Simulation summary

Compound; Space group; Case; Functional; Conduction-band discontinuity with respect to InP (HSE06 hybrid functional, lowest-energy surface) [eV]; HSE06 valence band offset (hole barrier) from InP at the most stable surface [eV]; HSE06 min(CBO, VBO) vs. InP [eV]
rubidium copper thorium telluride RbCuThTe3; Cmcm; (010) slab, against: InP; band alignment (HSE06, as a correction to r2SCAN+rVV10); 2.40; -2.14; -2.14